DFT results

Q: What does r2SCAN give for Ba4PdZn (C2/c)?
A: The partial DOS of Ba 5d states at E_F per eV and Ba atom is 0.81, the partial DOS of Pd 4d states at E_F per eV and Pd atom is 0.054 and the partial DOS of Zn 3d states at E_F per eV and Zn atom is 0.004.

Q: What does r2SCAN+rVV10 give for La₃Pd₃Bi₄ (I4̄3d)?
A: The partial DOS of La 5d states at E_F per eV and La atom is 0.70, the partial DOS of La 4f states at E_F per eV and La atom is 0.10, the partial DOS of Pd 4d states at E_F per eV and Pd atom is 0.34, the partial DOS of Bi 6s states at E_F per eV and Bi atom is 0.019 and the partial DOS of Bi 6p states at E_F per eV and Bi atom is 0.76.

Task: estimate the r2SCAN result for TiFeRh2 (P4/mmm).
Answer: partial DOS of Ti 3d states at E_F per eV and Ti atom 0.77, partial DOS of Fe 3d states at E_F per eV and Fe atom 1.25 and partial DOS of Rh 4d states at E_F per eV and Rh atom 0.36

Q: What does r2SCAN+U give for Cu₆FeO₈ (Fm3̄m)?
A: The partial DOS of Cu 3d states at E_F per eV and Cu atom is 0.008, the partial DOS of Fe 3d states at E_F per eV and Fe atom is 0.003 and the partial DOS of O 2p states at E_F per eV and O atom is 0.012.